r²SCAN gives AgAu<sub>5</sub>Sb<sub>6</sub> (C2/m) an unscreened Drude plasma frequency ħω_p of 7.28 eV, a smallest principal value of unscreened ħω_p of 6.90 eV, a lowest volume plasmon energy E<sub>p</sub> of 9.59 eV, a plasmonic quality factor −ε<sub>1</sub>/ε<sub>2</sub> at 633 nm of 1.3, a solar absorptance at zero transmittance of 17 % and a fraction of daylight transmitted by a 10-nm-thick film of 19 %.
r²SCAN predicts that ScMgZn4 (P6/mmm) has an unscreened Drude plasma frequency ħω_p of 5.99 eV, a smallest principal value of unscreened ħω_p of 5.58 eV, a lowest volume plasmon energy E<sub>p</sub> of 13.36 eV, a plasmonic quality factor −ε<sub>1</sub>/ε<sub>2</sub> at 633 nm of 0.21, a solar absorptance at zero transmittance of 38 % and a fraction of daylight transmitted by a 10-nm-thick film of 31 %.
r²SCAN gives Sc<sub>4</sub>Pt<sub>2</sub>Au (R-3m) an unscreened Drude plasma frequency ħω_p of 3.13 eV, a smallest principal value of unscreened ħω_p of 3.08 eV, a lowest volume plasmon energy E<sub>p</sub> of 12.03 eV, a plasmonic quality factor −ε<sub>1</sub>/ε<sub>2</sub> at 633 nm of 0.55, a solar absorptance at zero transmittance of 45 % and a fraction of daylight transmitted by a 10-nm-thick film of 47 %.
r²SCAN gives ScCd<sub>7</sub> (Cmcm) an unscreened Drude plasma frequency ħω_p of 4.36 eV, a smallest principal value of unscreened ħω_p of 4.27 eV, a lowest volume plasmon energy E<sub>p</sub> of 8.54 eV, a plasmonic quality factor −ε<sub>1</sub>/ε<sub>2</sub> at 633 nm of 0.39, a solar absorptance at zero transmittance of 31 % and a fraction of daylight transmitted by a 10-nm-thick film of 17 %.
r²SCAN predicts that Sc3FePd2 (P4/mmm) has an unscreened Drude plasma frequency ħω_p of 5.37 eV, a smallest principal value of unscreened ħω_p of 4.61 eV, a lowest volume plasmon energy E<sub>p</sub> of 11.20 eV, a plasmonic quality factor −ε<sub>1</sub>/ε<sub>2</sub> at 633 nm of 0.42, a solar absorptance at zero transmittance of 40 % and a fraction of daylight transmitted by a 10-nm-thick film of 40 %.
r2SCAN+rVV10 predicts that Ag2As2Se5 (C2/m) has an unscreened Drude plasma frequency ħω_p of 1.95 eV, a smallest principal value of unscreened ħω_p of 0.78 eV, a lowest volume plasmon energy E<sub>p</sub> of 17.42 eV, a solar absorptance at zero transmittance of 64 %, a fraction of daylight transmitted by a 10-nm-thick film of 56 % and a hyperbolic bandwidth of 0.00 eV.
r²SCAN predicts that Mg<sub>6</sub>PdSn<sub>2</sub> (P-62m) has an unscreened Drude plasma frequency ħω_p of 5.11 eV, a smallest principal value of unscreened ħω_p of 3.70 eV, a lowest volume plasmon energy E<sub>p</sub> of 12.14 eV, a plasmonic quality factor −ε<sub>1</sub>/ε<sub>2</sub> at 633 nm of 0.21, a solar absorptance at zero transmittance of 33 % and a fraction of daylight transmitted by a 10-nm-thick film of 14 %.
r²SCAN gives Zr<sub>2</sub>CrPt (P4/mmm) an unscreened Drude plasma frequency ħω_p of 4.52 eV, a smallest principal value of unscreened ħω_p of 3.86 eV, a lowest volume plasmon energy E<sub>p</sub> of 11.29 eV, a solar absorptance at zero transmittance of 41 %, a fraction of daylight transmitted by a 10-nm-thick film of 18 % and a hyperbolic bandwidth of 0.00 eV.
r²SCAN predicts that Ni2In-type Zr<sub>2</sub>Al has an unscreened Drude plasma frequency ħω_p of 3.87 eV, a smallest principal value of unscreened ħω_p of 3.46 eV, a lowest volume plasmon energy E<sub>p</sub> of 15.60 eV, a solar absorptance at zero transmittance of 46 %, a fraction of daylight transmitted by a 10-nm-thick film of 22 % and a hyperbolic bandwidth of 0.00 eV.
r²SCAN gives BaIrO<sub>3</sub> (P6<sub>3</sub>/mmc) an unscreened Drude plasma frequency ħω_p of 2.79 eV, a smallest principal value of unscreened ħω_p of 0.85 eV, a lowest volume plasmon energy E<sub>p</sub> of 1.92 eV, an interband transition threshold of 3.55 eV, a transparency window width above the plasmon energy of 1.63 eV and a solar absorptance at zero transmittance of 72 %.
r²SCAN predicts that Y<sub>5</sub>Ta<sub>2</sub>O<sub>12</sub> (C2/m) has an unscreened Drude plasma frequency ħω_p of 1.70 eV, a smallest principal value of unscreened ħω_p of 0.03 eV, a lowest volume plasmon energy E<sub>p</sub> of 1.40 eV, an interband transition threshold of 5.25 eV, a transparency window width above the plasmon energy of 3.85 eV and a solar absorptance at zero transmittance of 82 %.
r²SCAN predicts that Sr<sub>4</sub>Mg<sub>3</sub>Ag (P4/mmm) has an unscreened Drude plasma frequency ħω_p of 4.28 eV, a smallest principal value of unscreened ħω_p of 4.02 eV, a lowest volume plasmon energy E<sub>p</sub> of 8.63 eV, a plasmonic quality factor −ε<sub>1</sub>/ε<sub>2</sub> at 633 nm of 0.10, a solar absorptance at zero transmittance of 35 % and a fraction of daylight transmitted by a 10-nm-thick film of 36 %.
r²SCAN predicts that Tc5Si3 (I4/mcm) has an unscreened Drude plasma frequency ħω_p of 2.92 eV, a smallest principal value of unscreened ħω_p of 2.51 eV, a solar absorptance at zero transmittance of 40 %, a fraction of daylight transmitted by a 10-nm-thick film of 19 % and a mean interband ε″ (800–2500 nm) of 51.
r²SCAN predicts that Pd5AuSe8 (F-43m) has an unscreened Drude plasma frequency ħω_p of 2.74 eV, a lowest volume plasmon energy E<sub>p</sub> of 18.31 eV, a plasmonic quality factor −ε<sub>1</sub>/ε<sub>2</sub> at 633 nm of 0.07, a solar absorptance at zero transmittance of 44 %, a fraction of daylight transmitted by a 10-nm-thick film of 26 % and a mean interband ε″ (800–2500 nm) of 31.
r²SCAN gives LuAlB4 (Cmmm) an unscreened Drude plasma frequency ħω_p of 4.43 eV, a smallest principal value of unscreened ħω_p of 3.19 eV, a lowest volume plasmon energy E<sub>p</sub> of 20.24 eV, a plasmonic quality factor −ε<sub>1</sub>/ε<sub>2</sub> at 633 nm of 0.01 and a solar absorptance at zero transmittance of 46 %.
r²SCAN predicts that Pd2AuIn (Fm-3m) has an unscreened Drude plasma frequency ħω_p of 7.49 eV, a plasmonic quality factor −ε<sub>1</sub>/ε<sub>2</sub> at 633 nm of 0.66, a solar absorptance at zero transmittance of 31 %, a fraction of daylight transmitted by a 10-nm-thick film of 41 % and a mean interband ε″ (800–2500 nm) of 12.
r²SCAN predicts that Sc<sub>4</sub>Ni<sub>2</sub>Zn<sub>5</sub> (P2/m) has an unscreened Drude plasma frequency ħω_p of 3.68 eV, a smallest principal value of unscreened ħω_p of 3.02 eV, a lowest volume plasmon energy E<sub>p</sub> of 13.15 eV, a plasmonic quality factor −ε<sub>1</sub>/ε<sub>2</sub> at 633 nm of 0.52, a solar absorptance at zero transmittance of 36 % and a fraction of daylight transmitted by a 10-nm-thick film of 33 %.
r²SCAN gives Ca<sub>4</sub>PdPt<sub>3</sub> (P4/mmm) an unscreened Drude plasma frequency ħω_p of 3.07 eV, a smallest principal value of unscreened ħω_p of 2.78 eV, a lowest volume plasmon energy E<sub>p</sub> of 10.42 eV, a plasmonic quality factor −ε<sub>1</sub>/ε<sub>2</sub> at 633 nm of 1.2, a solar absorptance at zero transmittance of 31 % and a fraction of daylight transmitted by a 10-nm-thick film of 37 %.
r²SCAN predicts that Mg3PdAu2 (P4/mmm) has an unscreened Drude plasma frequency ħω_p of 7.89 eV, a smallest principal value of unscreened ħω_p of 7.41 eV, a plasmonic quality factor −ε<sub>1</sub>/ε<sub>2</sub> at 633 nm of 1.5, a solar absorptance at zero transmittance of 17 %, a fraction of daylight transmitted by a 10-nm-thick film of 28 % and a hyperbolic bandwidth of 0.00 eV.
r²SCAN gives BaF (R-3m) an unscreened Drude plasma frequency ħω_p of 1.73 eV, a smallest principal value of unscreened ħω_p of 1.65 eV, a lowest volume plasmon energy E<sub>p</sub> of 3.06 eV, a transparency window width above the plasmon energy of 0.00 eV, a plasmonic quality factor −ε<sub>1</sub>/ε<sub>2</sub> at 633 nm of 0.62 and a solar absorptance at zero transmittance of 52 %.
r²SCAN gives Ni2PdP (Cmcm) an unscreened Drude plasma frequency ħω_p of 4.33 eV, a smallest principal value of unscreened ħω_p of 3.57 eV, a lowest volume plasmon energy E<sub>p</sub> of 20.68 eV, a plasmonic quality factor −ε<sub>1</sub>/ε<sub>2</sub> at 633 nm of 0.25, a solar absorptance at zero transmittance of 42 % and a fraction of daylight transmitted by a 10-nm-thick film of 31 %.
r²SCAN predicts that ScRh<sub>4</sub>CuIn<sub>2</sub> (P4/mmm) has an unscreened Drude plasma frequency ħω_p of 3.73 eV, a smallest principal value of unscreened ħω_p of 3.24 eV, a lowest volume plasmon energy E<sub>p</sub> of 12.85 eV, a solar absorptance at zero transmittance of 45 %, a fraction of daylight transmitted by a 10-nm-thick film of 20 % and a hyperbolic bandwidth of 0.00 eV.
r²SCAN predicts that Sr<sub>2</sub>LaIn<sub>3</sub> (Cmmm) has an unscreened Drude plasma frequency ħω_p of 3.52 eV, a smallest principal value of unscreened ħω_p of 3.16 eV, a lowest volume plasmon energy E<sub>p</sub> of 10.30 eV, a plasmonic quality factor −ε<sub>1</sub>/ε<sub>2</sub> at 633 nm of 0.43, a solar absorptance at zero transmittance of 38 % and a fraction of daylight transmitted by a 10-nm-thick film of 27 %.
r²SCAN gives Ag<sub>8</sub>Si (I4/mmm) an unscreened Drude plasma frequency ħω_p of 6.30 eV, a smallest principal value of unscreened ħω_p of 6.03 eV, a plasmonic quality factor −ε<sub>1</sub>/ε<sub>2</sub> at 633 nm of 2.0, a solar absorptance at zero transmittance of 19 %, a fraction of daylight transmitted by a 10-nm-thick film of 37 % and a hyperbolic bandwidth of 0.00 eV.